With r2SCAN with hybrid band edges, we obtain for the interface between amorphous Ga0.9Lu0.1O1.09N0.27 and GaN (remark: a learned potential made the glass) a VBO (barrier for holes from GaN into Ga0.9Lu0.1O1.09N0.27) of 0.38 eV. Calculations on amorphous HfO2 with a largely disordered Ni3Hf overlayer, with 7 interfacial O atoms per nm² with r2SCAN with HSE06 band edges (remark: a learned potential made the glass; doubtful) yield a hole Schottky barrier of 3.725 eV. With r2SCAN with hybrid band edges, we obtain for the interface between amorphous B0.8Hf0.2O1.6 and GaN (remark: a learned potential made the glass) a VBO (barrier for holes from GaN into B0.8Hf0.2O1.6) of 1.759 eV. With r2SCAN with HSE06 band edges, we obtain for amorphous Al2O3 with a Sb3In overlayer (remark: a learned potential made the glass; doubtful) a hole Schottky barrier of 3.821 eV. With r2SCAN with HSE06 band edges, we obtain for amorphous Al2O3 with an AlCd overlayer (remark: a learned potential made the glass; doubtful) a hole Schottky barrier of 4.69 eV. With r2SCAN with HSE06 band edges, we obtain for Fe3Hf on amorphous Al2O3 (remark: a learned potential made the glass; doubtful) a hole Schottky barrier of 4.46 eV. Calculations on amorphous HfSiO4 with a Be overlayer with r2SCAN with HSE06 band edges (remark: a learned potential made the glass; doubtful) yield a hole Schottky barrier of 4.858 eV. With r2SCAN with hybrid band edges, we obtain for the interface between amorphous La0.8Sc0.2O1.09N0.27 and GaN (remark: a learned potential made the glass) a VBO (barrier for holes from GaN into La0.8Sc0.2O1.09N0.27) of -0.624 eV. Calculations on amorphous HfO2 with a crystalline Zn overlayer with r2SCAN with HSE06 band edges (remark: a learned potential made the glass; doubtful) yield a hole Schottky barrier of 3.919 eV. Calculations on the interface between amorphous Y0.6Er0.4O1.5 and 4H-SiC with r2SCAN with hybrid band edges (remark: a learned potential made the glass; 4f levels left out) yield a VBO (barrier for holes from 4H-SiC into Y0.6Er0.4O1.5) of 2.541 eV. With r2SCAN with HSE06 band edges, we obtain for amorphous SiO2 with a MnTa overlayer (remark: a learned potential made the glass; doubtful) a hole Schottky barrier of 5.116 eV.